r2SCAN+rVV10 with HSE06 band edges predicts that Si vacancy in Ca2SiSe4 [Pnma] (remark: further charges may be stable) has a no. of unpaired electrons for defect charge +2 of 0.00, a no. of unpaired electrons for defect charge +1 of 1, a no. of unpaired electrons for defect charge 0 of 0.00, a no. of unpaired electrons for defect charge -2 of 0.00, a no. of unpaired electrons for defect charge -3 of 1 and a no. of unpaired electrons for defect charge -4 of 0.00.
r2SCAN with HSE06 band edges predicts that Mg on Si's site in bridgmanite (MgSiO3) [Pnma] (remark: further charges may be stable) has a no. of unpaired electrons for defect charge -1 of 1 and a no. of unpaired electrons for defect charge -2 of 0.00.